Calculated properties

r²SCAN+D3(BJ) gives BiPTe3 [R3m] a unit cell volume (hexagonal axes, 15 atoms) of 450.2 Å³. PBEsol gives AlFeZrHf [F$\bar{4}$3m] a unit cell volume (Z = 4) of 262.5 Å³. r2SCAN gives Zn$_4$O$_3$Se [I$\bar{4}$2m] a unit cell volume (Z = 2) of 222.2 Å³ and a volume per atom of 13.89 Å³. PET-OMATPES (a learned potential that was trained on r²SCAN), at its own relaxed structure and not DFT's predicts that NiLu [Pnma] has a volume of the conventional unit cell (8 atoms) of 146.4 Å³.